1. K3Tl3ZnF8 in R-3m: r²SCAN mean electron mass 1.20 electron masses
2. Ca1 Cl6 Mg1 Tl2 in C2/m, no. 12: r2SCAN+rVV10 mean electron mass 0.51 electron masses
3. Al1 Cr1 Ir1 O6 in P42nm, no. 102: r2SCAN+U mean electron mass 2.90 electron masses
4. Ag1 Ca1 Sb1 in F-43m, no. 216: r²SCAN mean electron mass 0.39 electron masses